Task: estimate the r²SCAN+U result for Y2BiPuO8 (space group Cmmm).
Answer: magnetic moment 0.00 μB per formula unit

Q: What does r2SCAN give for CsBiO2 (space group C2/c)?
A: The magnetic moment is 0.00 μB per formula unit.